Simulation summary

Compound	Symmetry	Functional	Compression modulus [GPa]
Mn3Pd5	Cmmm	r²SCAN	150